Calculated properties

We ran r2SCAN on MgNb₂O₆ [No. 60] and found that its rms vibrational amplitude of O in the a direction at 298 K is 0.077 Å, its r.m.s. amplitude of vibration of oxygen parallel to the b axis at 298 K is 0.077 Å and its rms vibrational amplitude of oxygen in the c direction at 298 K is 0.074 Å.
We ran r2SCAN on BaAg2Hg2O4 [P4/nbm] and found that its rms vibrational amplitude of silver in the c direction at 298 K is 0.109 Å, its u_rms,⊥c(Ag, 298 K) is 0.159 Å, its rms vibrational amplitude of barium in the c direction at 298 K is 0.113 Å, its u_rms,⊥c(Ba, 298 K) is 0.102 Å, its rms vibrational amplitude of mercury in the c direction at 298 K is 0.106 Å and its u_rms,⊥c(Hg, 298 K) is 0.106 Å.
We ran r2SCAN+rVV10 on Ca₂MgSn₃Te₆ [No. 12] and found that its rms vibrational amplitude of Sn in the a direction at 298 K is 0.129 Å, its r.m.s. amplitude of vibration of tin parallel to the b axis at 298 K is 0.131 Å, its rms vibrational amplitude of tin in the c direction at 298 K is 0.131 Å, its rms vibrational amplitude of Te in the a direction at 298 K is 0.112 Å, its r.m.s. amplitude of vibration of tellurium parallel to the b axis at 298 K is 0.109 Å and its rms vibrational amplitude of tellurium in the c direction at 298 K is 0.109 Å.
When AlPt₂ [No. 62] is calculated with r2SCAN, the rms vibrational amplitude of Pt in the a direction at 298 K is 0.073 Å, the r.m.s. amplitude of vibration of platinum parallel to the b axis at 298 K is 0.071 Å, the rms vibrational amplitude of platinum in the c direction at 298 K is 0.074 Å, the rms vibrational amplitude of Al in the a direction at 298 K is 0.089 Å, the r.m.s. amplitude of vibration of aluminum parallel to the b axis at 298 K is 0.075 Å and the rms vibrational amplitude of aluminum in the c direction at 298 K is 0.080 Å.
When double perovskite Ca₃O₆Te is calculated with r2SCAN, the rms vibrational amplitude of O in the a direction at 298 K is 0.089 Å, the r.m.s. amplitude of vibration of oxygen parallel to the b axis at 298 K is 0.087 Å and the rms vibrational amplitude of oxygen in the c direction at 298 K is 0.093 Å.
When La₄O₈Si [No. 62] is calculated with r2SCAN, the rms vibrational amplitude of La in the a direction at 298 K is 0.077 Å, the r.m.s. amplitude of vibration of lanthanum parallel to the b axis at 298 K is 0.071 Å, the rms vibrational amplitude of lanthanum in the c direction at 298 K is 0.071 Å, the rms vibrational amplitude of Si in the a direction at 298 K is 0.080 Å, the r.m.s. amplitude of vibration of silicon parallel to the b axis at 298 K is 0.069 Å and the rms vibrational amplitude of silicon in the c direction at 298 K is 0.066 Å.
We ran r2SCAN on Hf [No. 194] and found that its rms vibrational amplitude of hafnium in the c direction at 298 K is 0.079 Å and its u_rms,⊥c(Hf, 298 K) is 0.077 Å.
When KPb2Br5 [I4/mcm] is calculated with r2SCAN+rVV10, the rms vibrational amplitude of potassium in the c direction at 298 K is 0.175 Å, the u_rms,⊥c(K, 298 K) is 0.193 Å, the rms vibrational amplitude of lead in the c direction at 298 K is 0.176 Å, the u_rms,⊥c(Pb, 298 K) is 0.139 Å, the rms vibrational amplitude of bromine in the c direction at 298 K is 0.156 Å and the u_rms,⊥c(Br, 298 K) is 0.147 Å.
We ran r2SCAN on Au₅Sr [No. 191] and found that its rms vibrational amplitude of strontium in the c direction at 298 K is 0.162 Å, its u_rms,⊥c(Sr, 298 K) is 0.116 Å, its rms vibrational amplitude of gold in the c direction at 298 K is 0.091 Å and its u_rms,⊥c(Au, 298 K) is 0.115 Å.
We ran r2SCAN on CaGa₂N₂Sr [No. 99] and found that its rms vibrational amplitude of nitrogen in the c direction at 298 K is 0.077 Å and its u_rms,⊥c(N, 298 K) is 0.096 Å.
We ran r2SCAN on Li₂O₆TeZr [No. 146] and found that its rms vibrational amplitude of oxygen in the c direction at 298 K is 0.081 Å and its u_rms,⊥c(O, 298 K) is 0.075 Å.
When MgPd2PtO6 [Cmmm] is calculated with r2SCAN, the rms vibrational amplitude of Mg in the a direction at 298 K is 0.118 Å, the r.m.s. amplitude of vibration of magnesium parallel to the b axis at 298 K is 0.086 Å, the rms vibrational amplitude of magnesium in the c direction at 298 K is 0.073 Å, the rms vibrational amplitude of Pd in the a direction at 298 K is 0.051 Å, the r.m.s. amplitude of vibration of palladium parallel to the b axis at 298 K is 0.053 Å and the rms vibrational amplitude of palladium in the c direction at 298 K is 0.054 Å.
When AgP₂S₆Sc [No. 163] is calculated with r2SCAN+rVV10, the rms vibrational amplitude of sulfur in the c direction at 298 K is 0.128 Å and the u_rms,⊥c(S, 298 K) is 0.111 Å.
We ran r2SCAN on GaGeNSr₂ [No. 11] and found that its rms vibrational amplitude of Ge in the a direction at 298 K is 0.091 Å, its r.m.s. amplitude of vibration of germanium parallel to the b axis at 298 K is 0.083 Å, its rms vibrational amplitude of germanium in the c direction at 298 K is 0.115 Å, its rms vibrational amplitude of N in the a direction at 298 K is 0.086 Å, its r.m.s. amplitude of vibration of nitrogen parallel to the b axis at 298 K is 0.102 Å and its rms vibrational amplitude of nitrogen in the c direction at 298 K is 0.109 Å.
When Cd₂CuO₈P₂ [No. 2] is calculated with r2SCAN, the rms vibrational amplitude of P in the a direction at 298 K is 0.078 Å, the r.m.s. amplitude of vibration of phosphorus parallel to the b axis at 298 K is 0.079 Å, the rms vibrational amplitude of phosphorus in the c direction at 298 K is 0.081 Å, the rms vibrational amplitude of O in the a direction at 298 K is 0.103 Å, the r.m.s. amplitude of vibration of oxygen parallel to the b axis at 298 K is 0.100 Å and the rms vibrational amplitude of oxygen in the c direction at 298 K is 0.108 Å.
When AgB₂Ba₂O₆ [No. 12] is calculated with r2SCAN, the rms vibrational amplitude of Ag in the a direction at 298 K is 0.108 Å, the r.m.s. amplitude of vibration of silver parallel to the b axis at 298 K is 0.074 Å, the rms vibrational amplitude of silver in the c direction at 298 K is 0.087 Å, the rms vibrational amplitude of Ba in the a direction at 298 K is 0.105 Å, the r.m.s. amplitude of vibration of barium parallel to the b axis at 298 K is 0.091 Å and the rms vibrational amplitude of barium in the c direction at 298 K is 0.097 Å.